We ran r2SCAN meta-GGA on Ba2Mg6ZnGa (R-3m) and found that its shear modulus is 21.8 GPa, its Young's modulus is 53.0 GPa, its Poisson ratio is 0.21, its density is 3.22 g/cm³, its hydrostatic bulk modulus is 30.8 GPa and its universal anisotropy index is 0.25.

We ran r2SCAN meta-GGA on Y3PS2 (Immm) and found that its shear modulus is 59.8 GPa, its Young's modulus is 148 GPa, its Poisson ratio is 0.24, its density is 4.61 g/cm³, its hydrostatic bulk modulus is 94.5 GPa and its universal anisotropy index is 0.89.